[DFT-PBE] ZrIrSi in Pnma: cell volume V (12 atoms) = 194.5 Å³
[r2SCAN+D3(BJ)-ATM] GaAl3N3As in P3m1: cell volume V (Z = 1) = 104.4 Å³
[MACE-MPA-0 (machine-learned potential)] BiSb3PO4Cl in Cm: cell volume V = 386.2 Å³, number of formula units Z = 2
[r2SCAN+rVV10] PbSn3Se4 in Pm: cell volume V = 220.4 Å³, number of atoms in the cell = 8, volume per atom = 27.55 Å³
[DFT (r2SCAN)] Mg5S3Se2 in Cm: cell volume V = 479.1 Å³, number of formula units Z = 2
[DFT (r2SCAN)] Pr2CoAlO6 in C2/m: cell volume V (Z = 2) = 215.2 Å³
[PET-OMAD-S (machine-learned potential)] LiAg3Cl4 in I-42m: cell volume V = 384.0 Å³, number of atoms in the cell = 16
[r2SCAN+U] Bi2MnInO6 in P1: cell volume V (Z = 1) = 136.4 Å³, volume per atom = 13.64 Å³